Co5CrPt6 (space group Immm) | DFT-r2SCAN | magnetic moment per formula unit: 8.78 μB
Cu2NiTe3 (space group P-6m2) | HSEsol (remark: another spin order may be lower) | magnetic moment per formula unit: 1.34 μB
LaCoAsH (space group P4/nmm) | DFT-r2SCAN | magnetic moment per formula unit: 0.00 μB
Ba6Pt2Zn (space group P-31m) | DFT-r2SCAN | magnetic moment per formula unit: 0.07 μB
O14Pu3Rb2Se2 (space group P-1) | r2SCAN+U | magnetic moment per formula unit: 6.00 μB
MnO(OH)2 (space group Cc) | r2SCAN+U+rVV10 | magnetic moment per formula unit: 0.00 μB
Al2CoZn (space group Cmcm) | r2SCAN+rVV10 | magnetic moment per formula unit: 0.43 μB
FeNiO6Ti2 (space group R3) | BEEF-vdW (remark: doubtful: the cell isn't fully relaxed; another spin order may be lower) | magnetic moment per formula unit: 6.0 μB
AgFe3Ru3 (space group Pmm2) | DFT-r2SCAN (remark: the magnetic order is undecided) | magnetic moment per formula unit: 8.03 μB
HfN4VZr2 (space group Pmmm) | DFT-r2SCAN (remark: another spin order may be lower) | magnetic moment per formula unit: 2.13 μB
GeRu3Si2 (space group Pmma) | DFT-r2SCAN | magnetic moment per formula unit: 0.00 μB
Pt2IrTeSe5 (space group Pm) | DFT-r2SCAN | magnetic moment per formula unit: 0.00 μB
TcSi15N32 (space group R-3) | PBE0 (remark: the magnetic order is undecided) | magnetic moment per formula unit: 3.00 μB
CdCs2GeTe4 (space group Pca2_1) | r2SCAN+rVV10 | magnetic moment per formula unit: 0.00 μB
double perovskite CaIrO6Sr2 | DFT-r2SCAN | magnetic moment per formula unit: 0.00 μB
CsTe2Ti (space group R-3m) | DFT-r2SCAN | magnetic moment per formula unit: 0.00 μB